Calculated properties

Calculations on free holes in monoclinic scandium tantalate (P2_1/c, No. 14) with r²SCAN with spin–orbit coupling yield a maximum PF/τ at room temperature of 6.5 ×10¹⁰ W/(m K² s), a maximum PF/τ at 600 K of 18 ×10¹⁰ W/(m K² s) and a maximum PF/τ at 900 K of 31 ×10¹⁰ W/(m K² s).

With r²SCAN+U, we obtain for rhombohedral Cl8 Li3 Mn1 Na3 (R-3m, No. 166) a Mn–Cl nearest-neighbor distance of 2.55 angstrom, a Li–Cl nearest-neighbor distance of 2.61 angstrom and a Na–Cl nearest-neighbor distance of 2.76 angstrom.

With r²SCAN, we obtain for monoclinic Ca2 Hf1 N4 Sn1 (P2/m, No. 10) a main component Vzz of the EFG tensor at Hf of 10.8 ×10²¹ V/m², a η of the EFG at Hf of 0.55, an unsigned quadrupole coupling constant (QCC) of Hf of 878 MHz, a highest nuclear quadrupole resonance frequency of hafnium of 182 MHz, a main component Vzz of the EFG tensor at Sn of 5.93 ×10²¹ V/m² and a η of the EFG at Sn of 0.35.

Calculations on monoclinic S1 Sc2 Se3 Sn1 (Cm, No. 8) with r²SCAN+SOC yield a mean atomic volume of 26.0 Å³ per atom.

Calculations on tetragonal As2 La1 Ru2 (I4/mmm, No. 139) with r²SCAN yield a magnetic moment of 0.00 μ_B/atom.

Calculations on monoclinic C3 Si3 V4 Zr2 (C2/c, No. 15) with r²SCAN yield a plasma frequency ωp of 2.27 eV, an rms Fermi velocity ⟨v_F²⟩^(1/2) of 1.92 ×10⁵ m/s, a ρλ of 20.5 ×10⁻¹⁶ Ω m², a lowest Drude plasma frequency of 1.84 eV, a largest intraband plasma frequency of 2.68 eV and a ρλ along the most favorable axis of 15.5 ×10⁻¹⁶ Ω m².

With r²SCAN, we obtain for tetragonal Al4 As1 Ni15 (P4/mmm, No. 123) (remark: metallic, and in good metals electrons carry most of the heat) a B/G of 2.01, a speed of sound (longitudinal) of 6.49 km s⁻¹, a speed of sound (transverse waves) of 3.55 km s⁻¹, a Debye sound velocity vD of 3.96 km s⁻¹, a Debye temperature of 530 K and a minimum lattice thermal conductivity κ_min of 1.5 W m-1 K-1.

Calculations on hexagonal Hf2 P2 Pd1 (P6_3/mmc, No. 194) with r²SCAN yield an optical absorption per unit volume of a small spherical particle in water between 400 and 700 nm of 14 μm²/μm³ and an optical absorption per unit volume of a small spherical particle in water between 700 and 1350 nm of 4.7 μm²/μm³.

Calculations on rhombohedral S8 Sb3 Ti1 (R-3m, No. 166) (300 K) with r²SCAN+rVV10 yield a cubic force at classical thermal amplitudes (% of harmonic) of 17, a Γ_4ph as a percentage of Γ_total for heat-carrying phonons of 6 and a percentage contribution of tunneling to thermal conductivity of 5.

With r²SCAN, we obtain for α-magnesium arsenide (600 K) a cubic force at classical thermal amplitudes (% of harmonic) of 28.

With optB88-vdW+U+SOC, we obtain for rhombohedral F6 Mn1 V1 (R-3, No. 148) (remark: not the ground state) a density of states N(E) averaged over approximately EF ± 0.2 eV of 0.662 states/eV per atom, a largest atomic spin magnetic moment of 4.651 μB and a largest magnitude of the atomic orbital moment μL of 0.005 μB.

With r²SCAN, we obtain for tetragonal Cu1 In3 Pd12 (P4/mmm, No. 123) a main component Vzz of the EFG tensor at Cu of 0.20 ×10²¹ V/m², a η of the EFG at Cu of 0.00, an unsigned quadrupole coupling constant (QCC) of Cu of 1.04 MHz and a highest nuclear quadrupole resonance frequency of copper of 0.522 MHz.

With r²SCAN with spin–orbit coupling, we obtain for tetragonal Mn1 Pd7 Te2 (I4/mmm, No. 139) a spin magnetization of 0.31 T.

Calculations on KLaP4O12 (P21) (at 300 K) with r²SCAN yield a CV/V of 1.90 MJ/(m³ K).

With r²SCAN+U, we obtain for rhombohedral Co1 In1 O6 Sr3 (R-3c, No. 167) a hole–LO-phonon Fröhlich coupling αh of 4.21, a binding energy of the hole polaron of 251 meV and a ⟨ħω_LO⟩ of 56 meV.

With PBEsol+DMFT, we obtain for cubic Pt1 Ru1 Sc1 Zr1 (F-43m, No. 216) a maximum long-time d-shell magnetic moment in the paramagnetic phase of 0.116 μB, a maximum instantaneous local moment of a d shell of 1.473 μB and a mass enhancement factor of 1.064.

Calculations on trigonal bismuth telluroiodide (P3m1, No. 156) with AM05 (remark: it relaxed far from the starting structure) yield a mean atomic volume of 57.2 Å³ per atom.

With GGA-PBE, we obtain for hexagonal C1 Co3 La1 Pt1 (P6/mmm, No. 191) a mean atomic volume of 13.5 Å³ per atom.

With the study of a defect (r²SCAN, against HSE06's band edges), we obtain for a H_i center in triclinic Fe1 Ge1 Si30 (P1, No. 1) a defect formation energy for a midgap Fermi level, minimized over the allowed atomic chemical potentials of 0.63 eV.

With r²SCAN+rVV10, we obtain for triclinic Ag2 Ba1 Br8 Ru1 (P-1, No. 2) an effective mass of electrons of 8.70 m_0.

Calculations on TiZn3 (P63/mmc) with r²SCAN yield a bare Drude plasma energy of 3.69 eV, a lowest plasmon excitation energy of 14.67 eV, a solar energy absorption of an opaque layer of 46 %, a visible light transmittance of a 10 nm film of 29 %, a hyperbolic bandwidth of 0.00 eV and an avg. Im ε_inter for λ from 800 to 2500 nm of 33.

Calculations on tetragonal Ge2 Pd7 Te1 (I4/mmm, No. 139) with r²SCAN yield a per-atom electron population of the occupied Te(5s) states of 1.8, a tellurium 5s band centre (filled states only, Fermi level at zero) of -12.21 eV, a per-atom electron population of the occupied Te(5p) states of 4.0 and a tellurium 5p band centre (filled states only, Fermi level at zero) of -4.73 eV.

With r²SCAN, we obtain for monoclinic Ir1 Si2 Zr2 (C2/m, No. 12) a per-atom electron population of the occupied Zr(4d) states of 3.1, a zirconium 4d band centre (filled states only, Fermi level at zero) of -2.39 eV, a per-atom electron population of the occupied Ir(5d) states of 8.1, an iridium 5d band centre (filled states only, Fermi level at zero) of -3.72 eV, a per-atom electron population of the occupied Si(3p) states of 2.9 and a silicon 3p band centre (filled states only, Fermi level at zero) of -3.93 eV.

Calculations on orthorhombic Fe1 O4 Pt1 (Cmmm, No. 65) with r²SCAN+U yield an elastic stiffness constant C44 of 92.5 GPa, an elastic stiffness constant C55 of 93.4 GPa and an elastic stiffness constant C66 of 23.0 GPa.

Calculations on trigonal ordered Sn0.5Ge0.5 (P3m1, No. 156) (under 4.5 GPa pressure) with r²SCAN yield a density of states N(E) averaged over approximately EF ± 0.2 eV of 0.117 states/eV per atom.

Calculations on monoclinic Cl3 Ge1 Na1 (P2_1/c, No. 14) with r²SCAN with spin–orbit coupling yield a VB spin splitting of 0.00 meV, a valence-band spin-splitting strength αv of 0.00 eV Å, a spin-splitting energy ΔE (CB) of 0.00 meV and a k-linear conduction-band spin-splitting coefficient of 0.00 eV Å.

Calculations on wolframite-type magnesium molybdate with r²SCAN0 yield a formation energy of -2.43 eV/atom. Measurements on MgMoO4 (monoclinic, C2/m) find a formation enthalpy of -1400.4 kJ/mol (298 K).

Calculations on monoclinic Cs2 Ir3 Rb1 S6 (Cm, No. 8) with DFT-LDA yield a mean atomic volume of 20.8 Å³ per atom.

With r²SCAN, we obtain for trigonal C1 N1 Sn2 Zr4 (P-3m1, No. 164) a density of states N(E) averaged over approximately EF ± 0.2 eV of 0.364 states/eV per atom.

With HSE06 with spin–orbit coupling, we obtain for an In0.1875Al0.75Ga0.0625Sb/Ga0.4375In0.5625As heterostructure, coherently strained to (001)-oriented In0.875Al0.125As an electron barrier from In0.1875Al0.75Ga0.0625Sb into Ga0.4375In0.5625As of -1.169 eV, a hole barrier from In0.1875Al0.75Ga0.0625Sb into Ga0.4375In0.5625As of 0.333 eV, a calculated band gap Eg of In0.1875Al0.75Ga0.0625Sb of 1.165 eV and a calculated band gap Eg of Ga0.4375In0.5625As of 0.329 eV.

Calculations on orthorhombic Ag14 Ge1 Zn1 (Amm2, No. 38) with r²SCAN yield a mean Bader effective charge QB of Ag of -0.02 e, a mean Bader effective charge QB of Zn of 0.32 e and a mean Bader effective charge QB of Ge of -0.05 e.

Calculations on C26H16N6 (P-1) with HSE yield a calculated minimum vertical gap between the valence and conduction bands of 2.80 eV and a calculated band gap including spin-orbit coupling of 2.77 eV.